First-principles data

Task: estimate the PBEsol result for hexagonal Ti-Ni compound Ti$_7$Ni$_3$ (P6$_3$mc).
Answer: unit cell volume 295.7 Å³, number of formula units Z 2 and volume per atom 14.79 Å³

Task: estimate the HSE06 result for InGa3As4 (Pmm2).
Answer: unit cell volume 193.9 Å³ and number of formula units Z 1

Task: estimate the r²SCAN+rVV10 result for KLiO (I4/mmm).
Answer: unit cell volume (24 atoms) 466.3 Å³ and volume per atom 19.43 Å³

Task: estimate the r²SCAN+U+rVV10 result for Mn2O3(OH) (P21, no. 4).
Answer: unit cell volume 121.5 Å³ and number of formula units Z 2

Q: What does r²SCAN+rVV10 give for K6SI2Cl2 (C2/m)?
A: The unit cell volume is 876.9 Å³, the number of formula units Z is 2 and the volume per atom is 39.86 Å³.

Task: estimate the PBE result for full-Heusler Co$_2$FeGe.
Answer: unit cell volume 189.3 Å³ and number of formula units Z 4

Task: estimate the r²SCAN+rVV10 result for triclinic K$_2$TlAuCl$_6$ (potassium thallium gold chloride) (P$\bar{1}$).
Answer: unit cell volume 280.3 Å³ and number of formula units Z 1

Q: What does PBEsol give for tetragonal copper aluminum disulfide (CuAlS$_2$) (P4$_2$/m)?
A: The unit cell volume (Z = 2) is 179.9 Å³.